First-principles data

| crystal | space group | theory | mass density [g/cm3] | signed distance to the hull of all other phases (positive above) [meV per atom] | cohesion energy [eV per atom] | electronic density of states at the Fermi level N(E<sub>F</sub>) [per eV per atom] |
|---|---|---|---|---|---|---|
| PtBaGe<sub>3</sub> | I4mm, #107 | DFT (PBE) | 8.25 | -93 | 4.37 | 0.32 |